{"formula": "monoclinic TlNaRb2Br6", "sg": "P21/c", "xc": "r2SCAN+rVV10", "mean Bader basin volume (Rb) [Å³]": 28.8, "mean Bader basin volume (Na) [Å³]": 9.3, "mean Bader basin volume (Tl) [Å³]": 19.3, "mean Bader basin volume (Br) [Å³]": 40.6}